formula, space group, case, method, remark, result
LaZrNi₂Ge₂ (lanthanum zirconium nickel germanide), P3̄m1, "(101̄1) surface plane, top layer Zr, then Ni", DFT (r2SCAN), -, work function Φ 3.08 eV
Nb₅Se₂ (niobium selenide), I4/mmm, -, r2SCAN+rVV10, -, energy of exfoliation 33.9 meV Å⁻²; exfoliation energy per atom 55 meV/atom; Fermi-level DOS of the isolated layer 0.69 per eV per atom; monolayer work function 4.13 eV; monolayer thickness between outermost atomic centers 8.96 Å
La₃Ni₂Pd₂Ge₄ (lanthanum nickel palladium germanide), Immm, -, DFT (r2SCAN), -, partial DOS of La 5d states at EF per eV and La atom 0.77; partial DOS of La 4f states at EF per eV and La atom 0.089; partial DOS of Ni 3d states at EF per eV and Ni atom 0.76; partial DOS of Pd 4d states at EF per eV and Pd atom 0.22; partial DOS of Ge 4s states at EF per eV and Ge atom 0.023; partial DOS of Ge 4p states at EF per eV and Ge atom 0.51
V-W compound VW, -, "(001)-oriented film, about 9 Å thick ({110} on the underlying cubic axes), with Ti for the outermost V", WC, -, calculated band gap Eg 0.00 eV
C₆H₄AgNO₂, P2₁/c, -, r2SCAN+rVV10, -, Ag 4d electron count per atom (filled states) 9.8; occupied Ag 4d band center relative to the valence band maximum -2.14 eV; C 2p electron count per atom (filled states) 2.5; occupied C 2p band center relative to the valence band maximum -5.50 eV; O 2p electron count per atom (filled states) 4.7; occupied O 2p band center relative to the valence band maximum -3.53 eV
MnSc₂HfSe₆ (manganese scandium hafnium selenide), R3̄, -, r2SCAN+rVV10, -, E_f -1.63 eV per atom
TlCdCl3, Pnma, -, r2SCAN+rVV10 shifted to the HSE06 gap, -, absorption threshold for vertical transitions at α = 1 μm⁻¹ 4.45 eV; calculated absorption onset energy minus bandgap 0.44 eV; absorption threshold for vertical transitions at α = 10 μm⁻¹ 5.00 eV; α at 589 nm (direct transitions only) 0.00 per μm; ideal solar cell efficiency for a 0.5 μm thick absorber with direct absorption only 0.0 %
ClHSZr, R3m, -, HSE06+D3(BJ), -, lowest ω_opt(Γ) (< 0 if imaginary) 198.5 cm-1
RbLiHfS₃ (rubidium lithium hafnium sulfide), Cmcm, vacant Rb site, r2SCAN with HSE06 band edges, further charges may be stable, charge-state transition level (0/−) referenced to the VBM 0.27 eV; charge-state transition level (0/−) under the CBM 2.24 eV
NaTl₃Pa₂S₆ (sodium thallium protactinium sulfide), C2/m, -, r2SCAN+rVV10, -, EFG Vzz (Na) 0.74 ×10²¹ V/m²; Na quadrupolar asymmetry parameter ηQ 0.26; size of the Na NMR quadrupolar coupling CQ 1.86 MHz; frequency of the uppermost Na NQR line 0.942 MHz
Ag₂ZnSnS₄ (silver zinc tin sulfide), I4̄, -, DFT (r2SCAN), -, Fröhlich coupling constant αh 0.71; Fröhlich coupling constant αe 0.36
As₂SbSr₂, P4/mbm, -, r2SCAN+rVV10, -, CIELAB lightness 75; a* -4; b* coordinate in CIELAB colour space 1; C* 4
K₂PdBr₄ (potassium palladium bromide), P4/mmm, -, r2SCAN+rVV10, -, valence-band separation Ev1 − Ev2 0.00 eV
ordered Mg₀.₇₅Cd₀.₂₅Te, P4̄m2, "(114) surface plane, top layer Mg₃CdTe₄, then Mg₃CdTe₄", r2SCAN+rVV10, -, mean tensile surface stress (τ11 + τ22)/2 0.2 N/m
Sc-Ir-Cu-Ag compound Sc₆Ir₃CuAg₂, Immm, -, DFT (r2SCAN), -, density 8.876 g/cm^3; average nearest-neighbour interatomic distance 2.803 Å; cell parameter a 4.634 Å; b 6.542 Å; length of lattice vector c 13.89 Å; Cu–neighbour distance averaged over the 8 closest atoms 2.795 Å
"glassy HfSiAlON (19.6 at.% Hf, 9.4 at.% Si, 5.9 at.% Al, 61.1 at.% O and 3.9 at.% N)", -, -, r2SCAN+rVV10, a learned potential made the glass; this method failed its lab check; its conductivities tend to be low, kAF (T = 300 K) 0.732 W/mK; thermal diffusivity κ/(ρc) at room temperature 0.315 mm²/s
GeO₃Sr, P2₁/c, -, r2SCAN + SOC, -, magnitude of the valence-band spin splitting 0.00 meV; VB spin-splitting coefficient α 0.00 eV Å; magnitude of the conduction-band spin splitting 0.00 meV; spin-splitting parameter α of the conduction band 0.00 eV Å
Tb3Fe5O12, Ia-3d, -, vdW-DF2, -, E_f -2.50 eV per atom
NiRhO₃ (nickel rhodium oxide), R3̄, -, DFT (r2SCAN), -, density 6.88 g/cm^3; cohesive energy Ec 4.68 eV per atom
Nd5Ir2, C2/c, -, DFT (r2SCAN), -, resistivity temperature coefficient α at room temperature 0.34 % per K; electrical resistivity at 77 K 48 μΩ·cm; electrical resistivity ρ at room temperature of a 8 nm wire oriented along the most favourable of the three axes 220 μΩ·cm; current-weighted average electron MFP ⟨ℓ⟩ at room temperature 1.4 nm; Drude lifetime τD at room temperature 5.1 fs; carrier thermal conductivity at room temperature according to the Wiedemann–Franz law 3.5 W/mK
ordered CdS₀.₄Se₀.₂Te₀.₄, Cm, "(010) surface plane, 8.7 Å film", hybrid DFT (HSE06), -, E_surf 0.27 J m⁻²
M'-O₄TaTb, -, -, DFT (r2SCAN), 4f levels left out, distance to the convex hull 0.0 meV/atom; density 9.05 g/cm^3; formation enthalpy with spin-orbit coupling -3.559 eV per atom
Ba2In2O5, Pmm2, "(010) surface, ending in half a plane of InO2 over Ba, from the bulk band edges", DFT (r2SCAN), -, surface IP 5.42 eV
Ca₂AgCoF₈ (calcium silver cobalt fluoride), Cmmm, -, r2SCAN+U, -, EFG Vzz (Co) 14.0 ×10²¹ V/m²; Co quadrupolar asymmetry parameter ηQ 0.76; size of the Co NMR quadrupolar coupling CQ 142 MHz; frequency of the uppermost Co NQR line 28.6 MHz